First-principles data

Q: What does r2SCAN meta-GGA give for Ca2MgAu2 in C2/m, monoclinic?
A: The perceptual lightness L* is 89, the color coordinate a* is -1, the b* (CIELAB color) is 6 and the C* value in CIELAB color space is 6.

Task: estimate the MS1 result for ordered In0.5Al0.5BN2 in Pm, monoclinic.
Answer: harmonic mean of the directional hole effective masses 0.678 mₑ

Q: What does r2SCAN meta-GGA give for TaFe2Ir in P4/mmm, tetragonal?
A: The η_Q(Ta) is 0.00 and the main component V_zz of the EFG tensor at Fe is 5.22 ×10²¹ V/m².

Task: estimate the r2SCAN meta-GGA result for Hf4BSe5 in C2/m.
Answer: ε″ (interband, 0.5 eV) 2.7, ε″ (interband, 0.75 eV) 0.89, ε″ (interband, 1 eV) 1.4, ε″ (interband, 1.25 eV) 3.0, ε″ (interband, 1.5 eV) 10 and ε″ (interband, 2 eV) 10

Q: What does PET-OMat-S+D3(BJ) (machine-learned potential) give for POBr3 in Aem2?
A: The lowest q = 0 optical phonon frequency ν_opt (minus sign if imaginary) is 14.90 cm^-1.

Task: estimate the HSE06 hybrid DFT result for K3Ca2RuO6 in C2/m.
Answer: calculated smallest direct gap 3.11 eV

Task: estimate the HSE06+BSE result for La2InFeO6 in R-3, rhombohedral (remark: not the ground state; doubtful).
Answer: binding energy of the lowest zero-momentum exciton 0.937 eV, lowest dipole-allowed exciton energy 3.758 eV and RI at 589 nm (incl. excitons) 2.148

Q: What does r²SCAN with HSE06 band edges give for lithium at the beryllium position in Be2PN3 in Cmc2_1, orthorhombic (remark: further charges may be stable)?
A: The full width at half maximum of the emission band at 300 K for electron capture at charge 0 is 0.71 eV.

Q: What does r²SCAN with HSE06 band edges give for nitrogen at the oxygen position in BaNbSbO6 in P-31c, trigonal?
A: The (+3/+2) level's depth below the conduction band minimum is 3.83 eV, the (+2/+1) level relative to the valence band maximum is 1.47 eV, the (+2/+1) level's depth below the conduction band minimum is 2.73 eV, the (+1/0) level relative to the valence band maximum is 1.85 eV and the (+1/0) level's depth below the conduction band minimum is 2.35 eV.

Task: estimate the r2SCAN meta-GGA result for ZrNiRhCu in Pmmm, orthorhombic (remark: metallic, and in good metals electrons carry most of the heat).
Answer: bulk-to-shear modulus ratio 2.32, speed of longitudinal sound waves 5.59 km s⁻¹, speed of sound (transverse waves) 2.92 km s⁻¹, v_m 3.27 km s⁻¹, Debye temperature T_D 404 K and κ_min 1.1 W/(m·K)

Q: What does r2SCAN meta-GGA give for CsRbCdGe in Amm2?
A: The magnitude of the Rb quadrupole coupling constant is 7.99 MHz, the highest ν_NQR(Rb) is 4.00 MHz, the main component V_zz of the EFG tensor at Cd is -26.2 ×10²¹ V/m² and the η_Q(Cd) is 0.27.

Task: estimate the r2SCAN meta-GGA result for Y3Mg7Pt4 in C2/m.
Answer: mean Bader atomic volume of yttrium 17.3 Å³, mean Bader atomic volume of magnesium 8.6 Å³ and mean Bader atomic volume of platinum 44.9 Å³

Task: estimate the r²SCAN+U result for Ca2FeAsO6 in P4mm.
Answer: shear modulus G 50.8 GPa, Young's modulus of elasticity 131 GPa, transverse contraction ratio 0.28, ρ_calc 4.25 g/cm³, K 81.0 GPa and universal elastic anisotropy index 1.8

Task: estimate the PET-OMat-S (machine-learned potential) result for SrPd2Al in R-3m, rhombohedral.
Answer: bulk modulus B 54 GPa

Q: What does r2SCAN meta-GGA give for CoBe2 in Cmcm, orthorhombic?
A: The heat of formation is -0.22 eV/atom.

Q: What does HSE06 hybrid DFT give for Y6AsP4Bi in C2/m (remark: doubtful: it includes the strain energy of another functional's geometry)?
A: The heat of formation is -1.68 eV/atom.

Q: What does r²SCAN+U give for CuCoO2 in C2/m?
A: The heat of formation is -1.01 eV/atom.

Q: What does r²SCAN+U and HSE06 give for BiNiO3 (bismuth nickelate) in R3, rhombohedral?
A: The maximum longitudinal piezoelectric modulus e is 0.91 C m⁻², the piezoelectric coefficient d_33 maximized over crystal orientation is 4.9 pC/N, the largest shear piezoelectric strain coefficient is 5.8 pC/N, the absolute value of the hydrostatic piezoelectric charge coefficient is 6.0 pC/N, the largest longitudinal piezoelectric voltage constant is 29.2 mV m/N and the square of the maximum thickness-mode electromechanical coupling factor is 3.0 %.

Q: What does r²SCAN+U give for Ba8V7O22 in C2/m, monoclinic (600 K)?
A: The lattice thermal conductivity is 1.0 W/(m·K), the isotopically pure lattice thermal conductivity is 1.0 W/(m·K), the lattice thermal conductivity at a grain size of 100 nm is 0.98 W/(m·K), the thermal diffusivity of the lattice is 0.40 mm²/s, the C_V/V is 2.59 MJ/(m³ K) and the C_v-weighted anharmonic phonon linewidth as % of frequency is 7.7.

Task: estimate the r²SCAN+rVV10 result for ScB2(0001) deposited on hexagonal CdSe(10-10) (remark: this method failed a lab check: work of separation).
Answer: W_sep 1.82 J m-2

Task: estimate the r²SCANh result for Ag3AsS4 (silver thioarsenate) in Pmn2_1, orthorhombic.
Answer: calculated smallest direct gap 1.56 eV, bandgap calculated with spin–orbit coupling (SOC) 1.55 eV, ρ_calc 4.83 g/cm³ and decomposition energy ΔE_d (compound minus competing phases) -7 meV per atom

Q: What does r2SCAN meta-GGA give for CmCl3 in P6_3/m, hexagonal?
A: The number of electrons in occupied 6d states per curium atom is 1.6, the number of electrons in occupied 5f states per curium atom is 7.1, the occupied Cm 5f band center relative to the VBM is -1.46 eV, the number of 3p electrons per chlorine atom in filled states is 5.4 and the occupied Cl 3p band centre relative to the VBM is -1.59 eV.

Task: estimate the r2SCAN meta-GGA result for TmBi2O4I in P4/mmm, tetragonal.
Answer: vibrational free energy at 50 K 45 meV per atom, vibrational free energy at 100 K 41 meV per atom, vibrational free energy at 200 K 24 meV per atom, vibrational free energy at 298 K -2 meV per atom, vibrational free energy at 600 K -121 meV per atom and vibrational free energy at 1000 K -338 meV per atom

Q: What does r2SCAN meta-GGA give for Sc7Sn3C2 in Cmmm, orthorhombic?
A: The number of 3d electrons per scandium atom in filled states is 1.8, the barycentre of the filled part of the Sc 3d band referenced to the Fermi energy is -2.35 eV, the number of 5s electrons per tin atom in filled states is 1.4, the barycentre of the filled part of the Sn 5s band referenced to the Fermi energy is -7.95 eV, the number of 5p electrons per tin atom in filled states is 3.3 and the barycentre of the filled part of the Sn 5p band referenced to the Fermi energy is -2.67 eV.

Task: estimate the DFT (PBEsol) result for In5Ga2AsSb6 in R3m, rhombohedral (remark: without LO-TO splitting).
Answer: highest optical phonon frequency at Γ 234 cm^-1

Task: estimate the r2SCAN meta-GGA result for Sr3Cu2O4F2 in I4/mmm.
Answer: bulk-to-shear modulus ratio 2.24, speed of longitudinal sound waves 5.61 km s⁻¹, speed of sound (transverse waves) 2.97 km s⁻¹, v_m 3.32 km s⁻¹, Debye temperature T_D 413 K and κ_min 1.1 W/(m·K)

Q: What does r²SCAN+U give for VP2O7 in Fdd2, orthorhombic?
A: The calculated nonpolar reference bandgap is 0.98 eV.

Q: What does r²SCAN+rVV10 give for KAs(103) surface in P2_12_12_1, orthorhombic?
A: The surface energy per unit area is 0.36 J m-2.

Task: estimate the DFT (PBEsol) result for LiMgMn2GeAs in P4mm.
Answer: maximum magnetic moment on an individual atom 1.81 μ_B, magnetic polarization J 0.00 T, abs(P(E_F)) 0.00 % and ferromagnetic stabilization energy relative to the lowest competing magnetic order -15 meV per magnetic atom

Q: What does r²SCAN+rVV10 give for C16H11N5S2 in P-1, triclinic?
A: The distance to the convex hull is 253 meV per atom, the cohesive energy is 5.19 eV/atom and the ρ_calc is 1.58 g/cm³.

Q: What does r2SCAN meta-GGA give for Y3AgAl3Sn2 in P-62m?
A: The nearest-neighbour bond length d(Ag–Al) is 2.75 angstrom, the nearest-neighbour bond length d(Al–Sn) is 2.90 angstrom and the nearest-neighbour bond length d(Y–Ag) is 2.93 angstrom.

Task: estimate the r²SCAN+rVV10 result for Ag2GeTe3 in Imm2, orthorhombic.
Answer: reflectance at a wavelength of 450 nm 31 %, reflectance at a wavelength of 550 nm 28 %, reflectance at a wavelength of 633 nm 27 % and reflectance at a wavelength of 650 nm 27 %